Calculations on cubic Ca4MgNi3H12 (Im-3m, no. 229) with r²SCAN yield a magnetic moment per formula unit of 0.00 μB.
Calculations on monoclinic InGaO3 with HSE06 yield a magnetic moment per formula unit of 0.00 μB.
Calculations on NiInC (Pm) with r²SCAN yield a magnetic moment per formula unit of 0.00 μB.
With r2SCAN+rVV10, we obtain for orthorhombic LaMnInSe3 (Pnma, no. 62) a magnetic moment per formula unit of 0.00 μB.
Calculations on CaSbS2Br (Pnma) with r2SCAN+rVV10 yield a magnetic moment per formula unit of 0.00 μB.
With LDA, we obtain for triclinic CaVBr5Cl (P1, no. 1) (remark: another spin order may be lower) a magnetic moment per formula unit of 1.00 μB.
With PBEsol, we obtain for trigonal CdHgMn2Te4 (P3m1, no. 156) (remark: not the ground state) a magnetic moment per formula unit of 9.97 μB.
With r²SCAN, we obtain for parakeldyshite (Na2ZrSi2O7) a magnetic moment per formula unit of 0.00 μB.